Computed values

ScInNb2O8 (space group P2), 1 + 1 superlattice by DFT (r2SCAN) -> formation energy -2.87 eV per atom
Ca₂CoAl₄Ge₂ (space group I4/mmm) by DFT (r2SCAN) -> states at the Fermi level per eV per atom of its element (Ca 3d) 0.17, states at the Fermi level per eV per atom of its element (Co 3d) 0.20, states at the Fermi level per eV per atom of its element (Al 3p) 0.20, states at the Fermi level per eV per atom of its element (Ge 4s) 0.010, states at the Fermi level per eV per atom of its element (Ge 4p) 0.24
Cu₂MnSiSe₄ (space group Pmn2₁) by r²SCAN and HSE06 -> largest shear thickness coupling k2 0.4 %, largest clamped film e31f 0.18 C/m², largest harvesting figure 0.39 GPa
GdBe3As3 (space group R-3) by DFT (r2SCAN) -> formation energy -0.64 eV per atom
BaNi₂Al₃ (space group Cmcm) by DFT (r2SCAN) -> shear modulus 51.8 GPa, Young's modulus 130 GPa, Poisson ratio 0.26, density 5.16 g/cm³, hydrostatic bulk modulus 88.9 GPa, universal anisotropy index 0.75
BeIn₂SiN₄ (space group I4̄2m) by DFT-PBEsol -> lowest optical phonon at the zone centre (negative if imaginary) 153.2 cm⁻¹, mean electronic relative permittivity 6.327, mean lattice thermal conductivity at 300 K 26.87 W/(m K), lattice thermal conductivity across the c axis at 300 K 25.52 W/(m K), lattice thermal conductivity along the c axis at 300 K 29.59 W/(m K), mean lattice thermal conductivity at 300 K with a single isotope of each element 27.00 W/(m K)
Sr₃In₂Al₂ (space group Immm) by DFT (r2SCAN) -> permittivity at 633 nm (ε1) -3.3, permittivity at 633 nm (ε2) 14
K2AgAuTe2 (space group P-6m2) by hybrid DFT (HSE06) -> theoretical least direct gap 0.18 eV, theoretical band gap with spin-orbit coupling 0.00 eV
indium monosulfide (space group R3m) by DFT (r2SCAN) -> bulk modulus 22 GPa
(110) SrCa₂Al surface (space group P4/mmm), 10.7 Å thick film by hybrid DFT (HSE06) -> density of states within about 0.2 eV of the Fermi level 0.591 states/eV per atom
Ca₃LaMg₄ (space group P4/mmm) by DFT (r2SCAN) (remark: metallic, and in good metals electrons carry most of the heat) -> bulk over shear modulus 1.85, longitudinal sound speed 4.54 km/s, transverse sound speed 2.54 km/s, mean sound speed 2.83 km/s, Debye temperature 267 K, minimum lattice thermal conductivity 0.54 W/(m K)
(104) PdCu₃Au₄ surface (space group P4/mmm) by DFT (r2SCAN) -> work function 5.02 eV
(101̄1) TiCo₆Si₆ surface (space group P6/mmm), 3.6 Å thick film by DFT (r2SCAN) -> surface energy 2.01 J/m²
Au₃Zn₇ (space group C2/m) by DFT (r2SCAN) -> states at Fermi level with spin-orbit coupling 0.23 per eV per atom
Pd₁₅P₂ (space group R3̄) by DFT (r2SCAN) -> elastic constant (C11) 204 GPa, elastic constant (C12) 146 GPa, elastic constant (C13) 138 GPa, elastic constant (C33) 210 GPa, elastic constant (C44) 43.1 GPa, elastic constant (C14) 19.9 GPa
NiHfON (space group P2₁/m) by DFT (r2SCAN) -> electrons per atom (filled shells, Ni 3d) 8.7, band centre from the Fermi level (filled shells, Ni 3d) -2.02 eV, electrons per atom (filled shells, Hf 5d) 1.9, band centre from the Fermi level (filled shells, Hf 5d) -4.92 eV, electrons per atom (filled shells, O 2p) 4.8, band centre from the Fermi level (filled shells, O 2p) -5.30 eV
Ag₃MnF₇ (space group Cm) by r²SCAN+U -> bulk modulus 57 GPa
Sc₂SbTe (space group P4/mmm) by PET-OMAD-S (machine-learned potential) -> lowest optical phonon at the zone centre (negative if imaginary) 41.47 cm⁻¹
(001) Ca₃Pd₂As₄ surface (space group C2/m), 16.1 Å thick film by DFT (r2SCAN) -> surface energy 0.72 J/m²
ordered CdS₀.₅Se₀.₅ (space group I4̄2d) by PET-OMat-S+D3(BJ) (machine-learned potential) -> volume 26.9 Å³ per atom
YIrGa2 (space group Cmcm) by DFT (r2SCAN) -> mean Bader basin volume (Y) 15.0 Å³, mean Bader basin volume (Ir) 24.6 Å³, mean Bader basin volume (Ga) 16.7 Å³
ordered Ga₀.₆Al₀.₄P₀.₆As₀.₄ (space group R3m) by hybrid DFT (HSE06) -> theoretical band gap 1.97 eV
L12 Pt₃Ga (space group Pm3̄m) by DFT (r2SCAN) -> unscreened plasma energy of free electrons 4.16 eV, lowest plasmon 21.28 eV, sunlight absorbed by an opaque piece 41 %, daylight through a 10 nm film 9 %, mean interband ε2 from 800 to 2500 nm 23
SnVF₄ (space group C2/c) by r²SCAN+U shifted to the HSE06 gap -> theoretical onset above band gap 0.27 eV, onset of direct absorption at 10 per μm 5.50 eV, direct absorption at 589 nm 0.00 per μm, efficiency of an ideal solar cell 0.5 μm thick by direct absorption 12.7 %